formula	symmetry	case	method	remark	result
CuGaGeTe4	#82	-	r2SCAN+rVV10	-	shortest Cu–Te bond length 2.58 Å; shortest Ge–Te bond length 2.62 Å; shortest Ga–Te bond length 2.64 Å
cubic carbon(100)/orthorhombic GeAsSe(001)	-	-	r2SCAN+rVV10 with HSE06 band edges	-	valence-band edge of the film above that of the substrate 0.44 eV; conduction-band edge of the film above that of the substrate 3.47 eV
Ba3NiO4	R-3c	-	HSE06	-	E_f -2.28 eV atom⁻¹
substitutional C on Ge or Si sites at the Si0.75Ge0.25/Si(001) interface	-	0.42 × 10¹⁴ atoms per square centimeter	r2SCAN	the alloy is an ordered stand-in	segregation energy from bulk Si -0.03 eV; interfacial segregation energy relative to bulk Si0.75Ge0.25 -0.07 eV; band offset shift (Si0.75Ge0.25 − Si) 0.00 eV
MgAg4Al2	#166	-	r2SCAN	-	shear elastic modulus 26.6 GPa; E 71.4 GPa; Poisson's coefficient ν 0.34; mass density 6.85 g cm⁻³; bulk modulus −V(∂P/∂V) 69.3 GPa; A_U 1.6
Lu(SeO3)Cl	#62	-	r2SCAN	-	B_0 48 GPa
AgScCr2O8	#119	-	HSE06 + spin-orbit coupling	-	Seebeck coefficient S (undoped, DOS scattering, 900 K) -865 uV/K
ordered CdTe0.25Se0.25S0.5	#121	-	r2SCAN+rVV10	-	shear elastic modulus 14.6 GPa; E 40.3 GPa; Poisson's coefficient ν 0.38; mass density 5.33 g cm⁻³; bulk modulus −V(∂P/∂V) 54.7 GPa; A_U 1.2
Hf5Zr5Ga6	Amm2	-	r2SCAN	-	D(E_F) with spin-orbit interaction 0.72 per eV per atom
LiZn5Sn5VN12	#7	-	r2SCAN	-	magnetic moment 0.00 μ_B/atom
MgIr2B2	#70	-	r2SCAN	-	reflectance at 450 nm 33 %; reflectance at 550 nm 45 %; reflectance at 633 nm 48 %; reflectance at 650 nm 49 %
Tl2CdBr3Cl	#71	-	r2SCAN+rVV10 shifted to the HSE06 gap	-	refractive index along the a axis at 589 nm 2.10; refractive index along the b axis at 589 nm 2.10; n_c(589 nm) 2.23
BaPt2S4	#11	holes	HSE06 + spin-orbit coupling	-	peak relaxation-time-normalized power factor at 300 K 15 ×10¹⁰ W/(m K² s); peak relaxation-time-normalized power factor at 600 K 25 ×10¹⁰ W/(m K² s); peak relaxation-time-normalized power factor at 900 K 29 ×10¹⁰ W/(m K² s)
C4H12BN	P-1	-	r2SCAN+rVV10	-	C11 19.4 GPa; C12 4.8 GPa; C13 8.2 GPa; C22 22.7 GPa; C23 9.1 GPa; C33 21.3 GPa
Ca3NiO4	#167	-	r2SCAN	-	mass density 3.849 g cm⁻³; mean nearest-neighbor separation 2.092 Å; lattice parameter a 7.110 Å; lattice parameter c 14.36 Å; average Ca-site bond length (7 nearest neighbors) 2.477 Å
ZrGeTe3Se	#36	-	r2SCAN+rVV10 shifted to the HSE06 gap	-	refractive index along the a axis at 589 nm 3.66; refractive index along the b axis at 589 nm 3.66; n_c(589 nm) 4.64
PbSn3Te3Se	#38	-	PET-OMAD-S (machine-learned potential)	doubtful: the cell and its end members may not have kept one structure	formation energy referenced to the Cmmm phases of PbSn3Te4 and PbSn3Se4 7.714 meV/atom
CaPdGe	#194	-	MACE-MPA-0 (machine-learned potential)	-	c44 31.98 GPa; Voigt-Reuss-Hill Poisson ratio ν_VRH 0.296; polycrystalline longitudinal elastic wave velocity v_l 3.969 km s⁻¹; polycrystalline transverse sound velocity 2.138 km s⁻¹; Debye temperature from elastic wave velocities 255.3 K
CaTi2Pd9	#123	-	r2SCAN	-	V_zz(Ca) 0.31 ×10²¹ V/m²; EFG asymmetry parameter η at the Ca site 0.00; magnitude of e²qQ/h at the Ca site 0.303 MHz; max. NQR freq. (Ca) 0.065 MHz; V_zz(Ti) -0.16 ×10²¹ V/m²; EFG asymmetry parameter η at the Ti site 0.00
Sc2Fe3Ge	#194	-	r2SCAN	-	shear elastic modulus 83.9 GPa; E 204 GPa; Poisson's coefficient ν 0.22; mass density 6.11 g cm⁻³; bulk modulus −V(∂P/∂V) 121 GPa; A_U 0.09
La5PdAg2	#55	-	r2SCAN	-	number of electrons in occupied 4d states per Ag atom 9.7; DOS-weighted average of E − E_F over occupied Ag 4d states -5.01 eV
Sc3OCl7	P3m1	-	r2SCAN+rVV10	-	energy above the convex hull 51 meV/atom; cohesion energy 4.93 eV atom⁻¹; mass density 2.61 g cm⁻³
hexagonal Laves phase TaV2	-	-	r2SCAN	-	CIELAB lightness L* 84; CIELAB a* (+ red, − green) -2; CIE 1976 b* coordinate 0.00; C* (CIELAB color) 2
LiUTiSe4	#74	-	r2SCAN	-	U magnetic moment 2.11 μ_B; Ti magnetic moment 0.79 μ_B